DFT results

Ni$_{3}$Ag intermetallic [Pmm2]
functional: EAM (force field)
volume of the conventional unit cell: 51.76 Å³
number of atoms in the cell: 4
volume per atom: 12.94 Å³

MnGaAlO4 [Imma]
functional: r2SCAN+U
volume of the conventional unit cell: 286.7 Å³
number of formula units Z: 4

MgSbTe [Pm]
functional: r2SCAN+rVV10
cell volume (Z = 24): 2345 Å³

chalcopyrite copper indium diselenide
functional: PET-OMAD-S (machine-learned potential)
cell volume V (Z = 4): 385.5 Å³

InGaAsSb [Pm]
functional: PBE+D4
unit cell volume: 230.5 Å³
number of formula units Z: 2
volume per atom: 28.81 Å³

tungsten molybdenum telluride WMo$_{2}$Te$_{6}$ [R3m]
functional: optB88-vdW
conventional cell volume (hexagonal axes, 27 atoms): 709.8 Å³

Mg$_{2}$AgGa$_{9}$ intermetallic [P4/mmm]
functional: r2SCAN
cell volume V: 212.9 Å³
number of formula units Z: 1

scandium gallium sulfide Sc$_{4}$GaS$_{3}$ [I4/mmm]
functional: r2SCAN
volume of the conventional unit cell: 296.6 Å³
number of atoms in the cell: 16

Sc2Re3Os [P63/mmc]
functional: r2SCAN
unit cell volume (Z = 2): 203.4 Å³

C$_{7}$H$_{9}$NO$_{2}$S [P1]
functional: HSE06+D3
unit-cell volume: 386.0 Å³
number of atoms in the cell: 40

hcp magnesium
functional: EAM (force field)
volume of the unit cell: 46.19 Å³
number of atoms in the cell: 2
volume per atom: 23.09 Å³

montroydite (HgO) [Pnma]
functional: LDA
remark: doubtful: it relaxed to a cell whose proportions differ from the given one's by over 8%
unit cell volume: 114.4 Å³
number of formula units Z: 4

germanium dioxide [C222$_{1}$]
functional: PET-OMat-S (machine-learned potential)
volume of the unit cell (24 atoms): 406.3 Å³
volume per atom: 16.93 Å³

SnSSe [P3m1]
functional: PBE+D3(BJ)
conventional cell volume (Z = 2): 143.8 Å³
volume per atom: 23.97 Å³

Ti3IrRhIn3 [P-6]
functional: BEEF-vdW
cell volume V (Z = 1): 145.2 Å³

Ti3Pt4 [I4/mmm]
functional: r2SCAN
cell volume: 223.5 Å³
number of atoms in the cell: 14
volume per atom: 15.96 Å³

Li2TaNbSe6 [R3]
functional: MACE-MPA-0 (machine-learned potential)
unit-cell volume (hexagonal axes): 680.2 Å³
number of formula units Z: 3

V2ZrS4Te2 [P-3m1]
functional: rev-vdW-DF2
cell volume V (9 atoms): 194.3 Å³

Ba3Al2ThO8 [P21]
functional: r2SCAN
unit cell volume (28 atoms): 435.1 Å³

MgPt$_{2}$ intermetallic [Pnma]
functional: r2SCAN
unit-cell volume: 184.3 Å³
number of atoms in the cell: 12
volume per atom: 15.36 Å³

yttrium aluminum carbide Y$_{3}$AlC$_{3}$ [Pnma]
functional: r2SCAN
unit cell volume (28 atoms): 438.8 Å³

wurtzite mercury selenide
functional: LDA
conventional cell volume: 112.8 Å³
number of atoms in the cell: 4

TaWMo$_{2}$S$_{5}$Se$_{3}$ [Pm]
functional: GFN1-xTB (tight binding)
volume of the unit cell: 213.3 Å³
number of atoms in the cell: 12
volume per atom: 17.77 Å³

SrPtSbAs [Amm2]
functional: PBEsol
cell volume: 383.4 Å³
number of formula units Z: 4